Tl3MnCl5 (P63/mcm, hexagonal)
functional: r2SCAN+U
volume of the conventional unit cell (18 atoms): 492.8 Å³

MoFeIr2 (P4/mmm)
functional: r²SCAN
unit cell volume: 53.93 Å³
number of formula units Z: 1

RbNaS (P4/nmm)
functional: GGA-PBEsol
unit cell volume: 163.2 Å³
number of atoms in the cell: 6
volume per atom: 27.20 Å³

B2 NiAl (Pm-3m)
functional: r²SCAN
volume of the unit cell (Z = 1): 23.43 Å³
volume per atom: 11.72 Å³

Sb3AsTe6 (P21/m)
functional: r2SCAN+rVV10
unit cell volume (20 atoms): 672.2 Å³
volume per atom: 33.61 Å³

Be3B2O6 (P42/mnm)
functional: MACE-MPA-0 (machine-learned potential)
volume of the conventional unit cell: 154.6 Å³
number of formula units Z: 2

Ru3NiGe4 (Pm, monoclinic)
functional: MACE-MPA-0 (machine-learned potential)
unit cell volume (Z = 1): 118.2 Å³

SrMgTe2 (P4/mmm, tetragonal)
functional: AM05
volume of the unit cell (4 atoms): 128.0 Å³

HeCoF3 (I4/mcm, tetragonal)
functional: r2SCAN+U
unit-cell volume: 222.8 Å³
number of atoms in the cell: 20

Ag (Fm-3m)
functional: GGA-PBE
unit-cell volume: 71.18 Å³
number of atoms in the cell: 4

LiMg6In8RuF40 (P-1, triclinic)
functional: r²SCAN
unit-cell volume (56 atoms): 736.4 Å³
volume per atom: 13.15 Å³

Ca2NH (R3m, rhombohedral)
functional: HSE
unit cell volume (hexagonal axes, 12 atoms): 197.8 Å³